First-principles data

At the r2SCAN with HSE06 band edges level, N on the O site in tetragonal Sc2WO6 (P4_2/mnm) (Wyckoff 8j, (x, y, z) = (0.31, 0.31, 0.35), defect E_f minimized over growth conditions) shows a ΔEf(q = 0) with the Fermi energy at the VBM of 3.18 eV and a ΔEf(q = -1) with the Fermi energy at the VBM of 4.40 eV.

According to r2SCAN+U, La3VO5(OH)3 (P21/m) has a La rms displacement from equilibrium along a, ⟨u_a²⟩^(1/2), at 298 K of 0.078 Å, a r.m.s. amplitude of vibration of lanthanum parallel to the b axis at 298 K of 0.077 Å, a root-mean-square displacement of lanthanum along the c axis at 298 K of 0.071 Å, a V rms displacement from equilibrium along a, ⟨u_a²⟩^(1/2), at 298 K of 0.065 Å, a r.m.s. amplitude of vibration of vanadium parallel to the b axis at 298 K of 0.079 Å and a root-mean-square displacement of vanadium along the c axis at 298 K of 0.073 Å.

At the r2SCAN+rVV10 level, monoclinic C6H6CuN2O4 (C2/c) shows an EFG Vzz (Cu) of -13.6 ×10²¹ V/m², an asymmetry parameter η of the Cu EFG tensor of 0.20, a magnitude of e²qQ/h at the Cu site of 72.3 MHz, a highest ν_NQR(Cu) of 36.4 MHz, an EFG Vzz (N) of -6.24 ×10²¹ V/m² and an asymmetry parameter η of the N EFG tensor of 0.17.

At the B3LYP level, tetragonal Ba2Cu3O4Cl2 (I4/mmm) shows a Debye temp. of 296 K.